- AlInGaPSb2 (C2221): vdW-DF-cx volume of the unit cell 664.5 Å³, number of atoms in the cell 24